Formula	Theory	Remark	Film material's bulk static relative permittivity normal to the interface	Clamped-ion bulk permittivity of the film material in the film thickness direction
CaF₂(110)/TiN(100)	r2SCAN+rVV10	this method missed its lab check	7.05	2.20